LiBi3O6 in #148 by r2SCAN+D4 => total spin moment 0.00 μB/formula unit
GdAg3Cl6 in #5 by r2SCAN+rVV10 => net magnetisation 7.0 μB per formula unit